Task: estimate the DFT-r2SCAN result for Na3LiF4 (R-3m).
Answer: volume of the unit cell (hexagonal axes, 24 atoms) 265.7 Å³

Task: estimate the r²SCAN+D3 result for ZrI3 (P63/mcm).
Answer: conventional cell volume 306.3 Å³, number of formula units Z 2 and volume per atom 38.29 Å³

Task: estimate the DFT (LDA) result for CuNb (Pm-3m).
Answer: cell volume (2 atoms) 28.67 Å³

Q: What does Tersoff (force field) give for SiGe (P63mc)?
A: The conventional cell volume (12 atoms) is 255.2 Å³ and the volume per atom is 21.27 Å³.

Q: What does DFT-r2SCAN give for YNb2Mn9 (C2/m)?
A: The volume of the conventional unit cell is 377.8 Å³, the number of formula units Z is 2 and the volume per atom is 15.74 Å³.

Q: What does DFT-HSE06 give for Mn2Pt3Ni3 (Cm) (remark: not the ground state)?
A: The conventional cell volume (16 atoms) is 221.9 Å³.

Task: estimate the DFT-r2SCAN result for Nb3Sb (Pm-3n).
Answer: unit-cell volume 147.2 Å³ and number of formula units Z 2

Q: What does r²SCAN+rVV10 give for RbSrHgCl5 (C2/c)?
A: The unit cell volume (Z = 4) is 1052 Å³.

Q: What does PET-OMAD-S (machine-learned potential) give for Cd4SSe3 (P-43m)?
A: The conventional cell volume is 218.1 Å³, the number of formula units Z is 1 and the volume per atom is 27.26 Å³.

Task: estimate the r²SCAN+rVV10 result for Cu4IBr3 (P-43m).
Answer: volume of the unit cell (8 atoms) 186.4 Å³

Q: What does r²SCAN+rVV10 give for SrInRuO5 (P212121)?
A: The unit cell volume is 402.2 Å³, the number of atoms in the cell is 32 and the volume per atom is 12.57 Å³.

Task: estimate the r²SCAN+rVV10 result for RbTlS4 (P1).
Answer: conventional cell volume (6 atoms) 171.0 Å³

Task: estimate the SevenNet-l3i5 (machine-learned potential) result for AlIn2GaO6 (R3).
Answer: unit cell volume (hexagonal axes) 330.9 Å³, number of formula units Z 3 and volume per atom 11.03 Å³

Q: What does LAK give for TiGeSi (F222)?
A: The unit cell volume is 363.4 Å³, the number of atoms in the cell is 24 and the volume per atom is 15.14 Å³.

Task: estimate the PET-MAD-S 1.6 (machine-learned potential) result for Ga2NSb (Cm).
Answer: unit cell volume 445.8 Å³, number of atoms in the cell 24 and volume per atom 18.58 Å³

Task: estimate the MEAM (force field) result for Cr2Fe2Ni (Fmm2).
Answer: volume of the conventional unit cell (Z = 4) 233.9 Å³